Calculated properties

Compound & Symmetry & Case & Functional & Remark & Electron drift velocity under an applied field of 100 kV/cm [10⁷ cm/s] & Mean electron energy ⟨E⟩ (F = 100 kV/cm) [eV] & Electron ⟨v⟩ over the first 50 nm travelled at F = 100 kV/cm [10⁷ cm/s] & μe along the field (Monte Carlo) [cm²/(V s)] \\
\hline
monoclinic rhodium diarsenide (RhAs₂) & P2₁/c & bands: hse06, direction: fastest, kelvin: 300, field: 100, length: 50, screening: 0.001 & ensemble Monte Carlo (on r2SCAN's valleys corrected by HSE06, with an input set by hand) & with an input chosen by hand & 0.17 & 0.060 & 0.16 & 31 \\